crystal; symmetry; method; result
copper(I) oxide; Pn-3m, cubic; DFT (PBE); "cell volume V 79.98 Å³; number of formula units Z 2"
K3Ta3Si2O13; P-62m; r2SCAN+rVV10; cell volume V (42 atoms) 552.3 Å³
ScCo2Zn4; I4/mmm; DFT (r2SCAN); "cell volume V 193.5 Å³; number of formula units Z 2"
BaSnS2 (barium tin sulfide); P21/c, monoclinic; DFT (r2SCAN); cell volume V (Z = 4) 474.6 Å³
VIrRh intermetallic; P63/mmc, hexagonal; hybrid DFT (HSE06); "cell volume V (Z = 2) 80.72 Å³; volume per atom 13.45 Å³"
C12H16CdN2Te8; C2/m; r2SCAN+D3(BJ)-ATM; cell volume V (Z = 2) 1304 Å³
SrPbO2 (strontium lead oxide); Pmc21, orthorhombic; DFT (LDA); "cell volume V (8 atoms) 133.7 Å³; volume per atom 16.71 Å³"
SrPt2Au10 intermetallic; Fmmm, orthorhombic; DFT (r2SCAN); cell volume V (Z = 4) 987.0 Å³